Calculated properties

* cubic Ca4IrGa12 in No. 229: r2SCAN mean atoms-in-molecules (AIM) charge on Ca 1.30 e, mean atoms-in-molecules (AIM) charge on Ir -1.36 e, mean atoms-in-molecules (AIM) charge on Ga -0.32 e
* Y4AlSe3 in Pm-3m: r2SCAN mean atoms-in-molecules (AIM) charge on Y 1.62 e, mean atoms-in-molecules (AIM) charge on Al -1.69 e, mean atoms-in-molecules (AIM) charge on Se -1.59 e
* La3RhPd2Sn3 in P-62m: r2SCAN mean atoms-in-molecules (AIM) charge on La 1.45 e, mean atoms-in-molecules (AIM) charge on Rh -1.06 e, mean atoms-in-molecules (AIM) charge on Pd -1.20 e, mean atoms-in-molecules (AIM) charge on Sn -0.30 e
* orthorhombic LiCa3P2H in No. 62: r2SCAN mean atoms-in-molecules (AIM) charge on Li 0.84 e, mean atoms-in-molecules (AIM) charge on Ca 1.43 e, mean atoms-in-molecules (AIM) charge on P -2.16 e, mean atoms-in-molecules (AIM) charge on H -0.79 e
* C11H8Cl2N2OS in P-1: r²SCAN+rVV10 mean atoms-in-molecules (AIM) charge on C 0.26 e, mean atoms-in-molecules (AIM) charge on H 0.14 e, mean atoms-in-molecules (AIM) charge on O -1.22 e, mean atoms-in-molecules (AIM) charge on N -1.33 e, mean atoms-in-molecules (AIM) charge on S 0.39 e, mean atoms-in-molecules (AIM) charge on Cl -0.24 e
* orthorhombic Ag3SbS4 in No. 31: r2SCAN mean atoms-in-molecules (AIM) charge on Ag 0.46 e, mean atoms-in-molecules (AIM) charge on Sb 1.61 e, mean atoms-in-molecules (AIM) charge on S -0.74 e
* orthorhombic MgAg5Zn6 in No. 71: r2SCAN mean atoms-in-molecules (AIM) charge on Mg 1.57 e, mean atoms-in-molecules (AIM) charge on Ag -0.41 e, mean atoms-in-molecules (AIM) charge on Zn 0.08 e
* GaSiTe3 in P-31m: r²SCAN+rVV10 mean atoms-in-molecules (AIM) charge on Ga 0.73 e, mean atoms-in-molecules (AIM) charge on Si 0.69 e, mean atoms-in-molecules (AIM) charge on Te -0.47 e